Computed values

At the r2SCAN meta-GGA level, MnMoN₂ (space group P6₃/mmc, hexagonal) shows a unit cell volume (Z = 2) of 79.84 Å³.

At the r2SCAN meta-GGA level, BaPd3Ge (space group Imma) shows a unit cell volume of 435.8 Å³ and a number of atoms in the cell of 20.

According to DFT (PBE), AgNiCu₂Al₄ (space group Pmmm, orthorhombic) has a unit cell volume of 110.6 Å³ and a number of atoms in the cell of 8.

According to r2SCAN meta-GGA, TmB₂C₂ (space group P4/mbm, tetragonal) has a unit cell volume of 97.80 Å³ and a number of atoms in the cell of 10.